DFT results

[DFT (r2SCAN)] AsS₃Sc₆Se₂ [C2/m]: arsenic electric field gradient (V_zz) = -0.40 ×10²¹ V/m², EFG asymmetry (As) = 0.45, magnitude of e²qQ/h at the As site = 2.99 MHz, highest NQR transition frequency for As = 1.54 MHz, selenium electric field gradient (V_zz) = 2.00 ×10²¹ V/m², EFG asymmetry (Se) = 0.03
[DFT (r2SCAN)] zuktamrurite (iron diphosphide): iron electric field gradient (V_zz) = -10.9 ×10²¹ V/m², EFG asymmetry (Fe) = 0.92, phosphorus electric field gradient (V_zz) = -8.17 ×10²¹ V/m², EFG asymmetry (P) = 0.70
[r2SCAN+rVV10] Br₆PbTlY [P3̄1c]: bromine electric field gradient (V_zz) = -11.6 ×10²¹ V/m², EFG asymmetry (Br) = 0.22, magnitude of e²qQ/h at the Br site = 86.4 MHz, highest NQR transition frequency for Br = 43.5 MHz
[DFT (r2SCAN)] AsBaF₆Li [P312]: lithium electric field gradient (V_zz) = -0.039 ×10²¹ V/m², EFG asymmetry (Li) = 0.00, magnitude of e²qQ/h at the Li site = 0.038 MHz, highest NQR transition frequency for Li = 0.019 MHz, barium electric field gradient (V_zz) = -6.81 ×10²¹ V/m², EFG asymmetry (Ba) = 0.00